DFT results

Compound	Symmetry	System	Method	Remark	Formation energy with Fermi level in mid gap [eV]
β-sodium tetrahydroborate	P4$_{2}$/nmc, no. 137	Na-site vacancy, in equilibrium with the competing phases the host would decompose into	r²SCAN with HSE06 band edges	-	2.36
As2 O9 Zn4	P2$_{1}$/c, no. 14	Li-on-Zn substitution, Wyckoff site 4e at 0.02, 0.19, 0.01, growth conditions giving the lowest defect formation energy	r²SCAN with HSE06 band edges	further charges may be stable	1.16
Ag1 Al2 Cu1 O4	P-6m2, no. 187	N-on-O substitution, 2g (0, 0, 0.18), in the defect's most favourable growth limit	r²SCAN with HSE06 band edges	further charges may be stable	3.97
Cu1 Hf1 In1 S4	Imma, no. 74	In-site vacancy, growth conditions most conducive to defect formation	r²SCAN with HSE06 band edges	further charges may be stable	2.06
Ag1 Cd1 Cu1 Se4 Si1	I-4, no. 82	Cu-site vacancy, growth conditions most conducive to defect formation	r²SCAN with HSE06 band edges	-	0.19
In1 O12 P2 S1 Ta1	Cc, no. 9	In interstitial, growth conditions most conducive to defect formation	r²SCAN with HSE06 band edges	further charges may be stable	1.24
La3MgAlS7	P63	La on Mg's site, in the growth that favours it most	r²SCAN with HSE06 band edges	further charges may be stable	1.32
olivine-type Mg$_{2}$SiSe$_{4}$	-	P-on-Si substitution, growth conditions most conducive to defect formation	r²SCAN with HSE06 band edges	further charges may be stable	1.09
4H-SiC	P63mc	interstitial P, in the growth that favours it most	r²SCAN with HSE06 band edges	further charges may be stable	8.64
Al1 Cu2 In1 S4	I-4, no. 82	Sn-on-In substitution, growth conditions most conducive to defect formation	r²SCAN with HSE06 band edges	-	0.61
NaCaSiO3(OH)	P21	Li on Ca's site, in the growth that favours it most	r²SCAN with HSE06 band edges	further charges may be stable	0.49
B2 Ba2 Ca1 O6	C2/m, no. 12	H at an interstitial site, growth conditions most conducive to defect formation	r²SCAN with HSE06 band edges	-	1.60
CsNO2	P3121	interstitial Li, in equilibrium with the phases into which the crystal would decompose	r²SCAN with HSE06 band edges	-	0.87
Ag2 Cd1 Se3 Si1 Te1	Cm, no. 8	F-on-Te substitution, growth conditions most conducive to defect formation	r²SCAN+rVV10 with HSE06 band edges	-	1.17
O1 Te1 Zr1	P4/nmm, no. 129	Te-on-O antisite defect, growth conditions most conducive to defect formation	r²SCAN+rVV10 with HSE06 band edges	further charges may be stable	5.54
Rh1 S3 Sb1	Pnma, no. 62	Sb-on-S antisite defect, 4c position, (x, y, z) = (0.5, 0.25, 0.6), growth chemical potentials minimizing the defect's E$_{form}$	r²SCAN with HSE06 band edges	-	1.50
CaSc2O4	Fd-3m	Co on Sc's site, in the growth that favours it most	r²SCAN with HSE06 band edges	further charges may be stable	1.28
Ga2 Ge1 Se1	I-42d, no. 122	F-on-Se substitution, growth conditions most conducive to defect formation	r²SCAN with HSE06 band edges	further charges may be stable	1.85
As1 Ru1 Te1	P2$_{1}$/c, no. 14	Sb-on-Te substitution, growth conditions most conducive to defect formation	r²SCAN with HSE06 band edges	-	0.11
As6 Ca8 Sr1	R-3, no. 148	Sr-site vacancy, growth conditions most conducive to defect formation	r²SCAN+rVV10 with HSE06 band edges	-	0.59
Cs1 O8 P2 Sb1	P-3, no. 147	Tm-on-Sb substitution, growth conditions most conducive to defect formation	r²SCAN with HSE06 band edges	further charges may be stable	2.63
brannerite-type magnesium metavanadate	C2/m, no. 12	Li-on-Mg substitution, growth conditions most conducive to defect formation	r²SCAN with HSE06 band edges	-	0.87
Hf3 O8 Sr2	C2/m, no. 12	H at an interstitial site, growth conditions most conducive to defect formation	r²SCAN with HSE06 band edges	-	0.63
Cu3 P1 S2 Se2	Pmn2$_{1}$, no. 31	Cu-site vacancy, Wyckoff 2a (0, 0.17, 0), at the chemical potential limit that most favors the defect	r²SCAN with HSE06 band edges	-	-0.54